DFT results

* LiNa5Sb2 [No. 123]: DFT-PBEsol (remark: doubtful: the cell and its end members may not have kept one structure) energy of mixing from Li3Sb and Na3Sb in the Fm-3m structure 55.53 meV/atom